When trigonal In₃GaAl₂N₆ (space group P3m1) is calculated with optPBE-vdW, the cell volume is 162.7 Å³ and the number of atoms in the cell is 12.